Calculated properties

* AgLa2Pd9 (space group P4/mmm): DFT (r2SCAN) distance to the convex hull 53 meV atom⁻¹, cohesive energy 4.50 eV/atom, electronic density of states at the Fermi level N(EF) 0.66 per eV per atom, unrenormalized Sommerfeld coefficient γ0 18.8 mJ/(mol K²), D_calc 10.58 g/cc
* Sr2Ir3Zn2 (space group C2/m): DFT (r2SCAN) distance to the convex hull 106 meV atom⁻¹, cohesive energy 4.26 eV/atom, electronic density of states at the Fermi level N(EF) 0.31 per eV per atom, unrenormalized Sommerfeld coefficient γ0 5.04 mJ/(mol K²), D_calc 10.37 g/cc, heat of formation with spin-orbit effects included -0.266 eV/atom